DFT results

RuCoZrSc (space group P4mm, No. 99) by r2SCAN meta-GGA -> highest zero-field quadrupole resonance frequency of the Ru nuclei 5.64 MHz
FeSr₂GeO₆ (space group Fm-3m, No. 225) by r2SCAN+U -> highest zero-field quadrupole resonance frequency of the O nuclei 2.31 MHz
CeRbCs₂Cl₆ (space group Fm-3m, No. 225) by r2SCAN+U -> highest zero-field quadrupole resonance frequency of the Cl nuclei 0.844 MHz
AcLiFr₂Cl₆ (space group Fm-3m, No. 225) by r2SCAN+rVV10 -> highest zero-field quadrupole resonance frequency of the Cl nuclei 1.99 MHz
TaYSr₂O₆ (space group Fm-3m, No. 225) by r2SCAN meta-GGA -> highest zero-field quadrupole resonance frequency of the O nuclei 0.374 MHz
CeK₂TeO₆ (space group Fm-3m, No. 225) by r2SCAN meta-GGA -> highest zero-field quadrupole resonance frequency of the O nuclei 2.04 MHz
InYFr₂Br₆ (space group Fm-3m, No. 225) by r2SCAN+rVV10 -> highest zero-field quadrupole resonance frequency of the Br nuclei 35.6 MHz
ScRbFr₂Br₆ (space group Fm-3m, No. 225) by r2SCAN+rVV10 -> highest zero-field quadrupole resonance frequency of the Br nuclei 36.5 MHz